With r²SCAN+U+rVV10, we obtain for Li$_{8}$Fe$_{4}$O$_{11}$ in P1 a d$_{33}$,max of 4.56 pC/N, a piezoelectric coefficient e$_{33}$ along the direction of its maximum of 0.46 C/m², a maximum effective transverse piezoelectric coefficient e$_{31}$,f of 0.44 C/m², a d$_{h}$ of 2.3 pC/N and a largest shear component of the piezoelectric tensor d$_{ij}$ of 7.3 pC/N.